First-principles data

Co2Pt4AuCu (space group P4mm) | PBEsol | K_0 237 GPa
orthorhombic Fe₄Co (space group Fmmm) | r2SCAN | K_0 188 GPa
rhombohedral Ag₃SF (space group R3) | r2SCAN | K_0 49 GPa
cubic Ba₂MnSnO₆ (space group Fm3̄m) | r2SCAN+U | K_0 163 GPa
cubic Ca₆Mg₂N (space group Fm3̄m) | LDA | K_0 31 GPa
rhombohedral Sc₄Ag₂ZnIn (space group R3̄m) | r2SCAN | K_0 83 GPa
monoclinic C₂₂H₃₄Cu₂I₂O₄S₄ (space group C2/m) | r2SCAN+rVV10 | K_0 14 GPa
monoclinic Pd₆Cu₃Sn (space group P2₁/m) | r2SCAN | K_0 165 GPa
orthorhombic Cr₂IrB₂ (space group Pnnm) | r2SCAN | K_0 227 GPa
tetragonal MgV₂Rh₃ (space group P4/mmm) | PET-OMat-S (machine-learned potential) | K_0 152 GPa
orthorhombic MgTiAu₄ (space group Cmmm) | r2SCAN | K_0 141 GPa
tetragonal Ta₄Au (space group I4/m) | PET-OMAD-S (machine-learned potential) | K_0 189 GPa
wurtzite BN | r2SCAN | K_0 392 GPa [experiment: bulk modulus = 390 GPa (wurtzite, angle-dispersive XRD)]
cubic CaIn₅O₈ (space group F4̄3m) | r2SCAN | K_0 139 GPa
WRu4 (space group I4/m) | SevenNet-l3i5 (machine-learned potential) | K_0 293 GPa
orthorhombic Ti₂VGe₆ (space group C222) | r2SCAN | K_0 132 GPa
orthorhombic SiS₂ (space group Pna2₁) | r2SCAN | K_0 29 GPa
rhombohedral Ti₂Ni₅ (space group R3̄m) | EAM (force field) | K_0 106 GPa
orthorhombic CaMn₂NP (space group Cmcm) | PET-OMat-S (machine-learned potential) | K_0 131 GPa
rhombohedral Ba₂Mg(BO₃)₂ (space group R3̄m) | r2SCAN | K_0 98 GPa
fluorite-type AuGa₂ | r2SCAN | K_0 88 GPa
orthorhombic Er₂GeSi₂ (space group Immm) | r2SCAN | K_0 87 GPa
BaPt2Zn4 (space group I4/mmm) | PBEsol | K_0 112 GPa
tetragonal SrMg₂In₉ (space group P4/mmm) | r2SCAN | K_0 42 GPa